DFT results

| Compound | Symmetry | Method | Result |
|---|---|---|---|
| cubic SrRuO3 | Pm-3m | r2SCAN | mean Bader basin volume (Sr) 15.8 Å³; mean Bader basin volume (Ru) 10.1 Å³; mean Bader basin volume (O) 11.7 Å³ |
| Au1 Br3 Cs6 F2 | #12 | r2SCAN+rVV10 | mean Bader basin volume (Cs) 38.6 Å³; mean Bader basin volume (Au) 44.5 Å³; mean Bader basin volume (Br) 46.6 Å³; mean Bader basin volume (F) 20.5 Å³ |
| As1 N2 S1 Zr4 | #187 | r2SCAN | mean Bader basin volume (Zr) 13.0 Å³; mean Bader basin volume (As) 23.4 Å³; mean Bader basin volume (N) 13.1 Å³; mean Bader basin volume (S) 21.4 Å³ |
| Rb1 S4 Sr1 Ta1 | #11 | r2SCAN+rVV10 | mean Bader basin volume (Rb) 28.5 Å³; mean Bader basin volume (Sr) 19.3 Å³; mean Bader basin volume (Ta) 14.2 Å³; mean Bader basin volume (S) 35.5 Å³ |
| Au1 Cu5 | #38 | r2SCAN | mean Bader basin volume (Cu) 11.7 Å³; mean Bader basin volume (Au) 17.4 Å³ |
| Al1 Co1 Zr4 | #97 | r2SCAN | mean Bader basin volume (Zr) 19.3 Å³; mean Bader basin volume (Co) 21.2 Å³; mean Bader basin volume (Al) 19.8 Å³ |
| LaPtH5 | C2/c | r2SCAN | mean Bader basin volume (La) 20.6 Å³; mean Bader basin volume (Pt) 21.7 Å³; mean Bader basin volume (H) 6.4 Å³ |
| Al2 Fe1 Ni1 | #123 | r2SCAN | mean Bader basin volume (Fe) 18.5 Å³; mean Bader basin volume (Ni) 17.2 Å³; mean Bader basin volume (Al) 5.7 Å³ |
| Y6Ag2Ge | P-62m | r2SCAN | mean Bader basin volume (Y) 21.6 Å³; mean Bader basin volume (Ag) 38.9 Å³; mean Bader basin volume (Ge) 36.3 Å³ |
| La1 N2 Sr1 | #12 | r2SCAN | mean Bader basin volume (Sr) 18.6 Å³; mean Bader basin volume (La) 26.4 Å³; mean Bader basin volume (N) 17.2 Å³ |
| Ag1 O8 Se2 Y1 | #148 | r2SCAN | mean Bader basin volume (Ag) 20.3 Å³; mean Bader basin volume (Y) 12.7 Å³; mean Bader basin volume (Se) 8.0 Å³; mean Bader basin volume (O) 14.8 Å³ |
| Ce1 Ni1 Rh1 Si2 | #129 | r2SCAN | mean Bader basin volume (Ce) 18.6 Å³; mean Bader basin volume (Ni) 14.7 Å³; mean Bader basin volume (Rh) 18.4 Å³; mean Bader basin volume (Si) 14.1 Å³ |
| Al4 Ga3 V2 | #12 | r2SCAN | mean Bader basin volume (V) 13.2 Å³; mean Bader basin volume (Ga) 17.7 Å³; mean Bader basin volume (Al) 13.1 Å³ |
| As1 Cu2 Pd3 | #65 | r2SCAN | mean Bader basin volume (Pd) 15.6 Å³; mean Bader basin volume (Cu) 11.3 Å³; mean Bader basin volume (As) 14.8 Å³ |
| Ag5 Ca2 Zn4 | #71 | r2SCAN | mean Bader basin volume (Ca) 14.8 Å³; mean Bader basin volume (Ag) 23.5 Å³; mean Bader basin volume (Zn) 17.8 Å³ |
| Mo1 Zn1 | #139 | r2SCAN | mean Bader basin volume (Mo) 16.2 Å³; mean Bader basin volume (Zn) 13.4 Å³ |